cesium lead neptunium sulfide Cs2Pb2NpS6 (space group C2/m) / r²SCAN+rVV10 shifted to the HSE06 gap / refractive index at 589 nm (nearly perpendicular to the ab plane): 2.73 / refractive index at 589 nm (at 28° from b): 3.38 / refractive index at 589 nm (at 27° from a): 3.50
Si3H (space group R-3m) / r²SCAN+rVV10 shifted to the HSE06 gap / refractive index at 589 nm (across c): 3.33 / refractive index at 589 nm (along c): 2.88
magnesium bismuth antimonide Mg6Bi3Sb (space group Cmc2_1) / r²SCAN+rVV10 shifted to the HSE06 gap / refractive index at 589 nm (along a): 4.47 / refractive index at 589 nm (along b): 4.54 / refractive index at 589 nm (along c): 4.65
LiAg5Br2Cl4 (space group Amm2) / r²SCAN+rVV10 shifted to the HSE06 gap / refractive index at 589 nm (along a): 2.09 / refractive index at 589 nm (along b): 2.03 / refractive index at 589 nm (along c): 2.05
KCd2GaO4 (space group I-42m) / r²SCAN shifted to the HSE06 gap / refractive index at 589 nm (across c): 2.05 / refractive index at 589 nm (along c): 2.02
Li4Sc3GaS8 (space group R-3m) / r²SCAN shifted to the HSE06 gap / refractive index at 589 nm (across c): 2.78 / refractive index at 589 nm (along c): 2.55
bismuth selenide (space group C2/m) / r²SCAN shifted to the HSE06 gap+SOC / refractive index at 589 nm (at 41° from a): 4.24 / refractive index at 589 nm (along b): 4.85 / refractive index at 589 nm (at 47° from c): 4.67
rubidium lanthanum yttrium telluride Rb2LaYTe4 (space group P2/m) / r²SCAN shifted to the HSE06 gap+SOC / refractive index at 589 nm (perpendicular to the ab plane): 2.57 / refractive index at 589 nm (along b): 2.85 / refractive index at 589 nm (along a): 2.86